First-principles data

Compound  Symmetry  Method  Electric field gradient Vzz at Y [×10²¹ V/m²]  ηQ(Y)  Electric field gradient Vzz at Te [×10²¹ V/m²]  ηQ(Te)
Y2Zn2Te  P-6m2  DFT (r2SCAN)  -2.43  0.00  4.63  0.00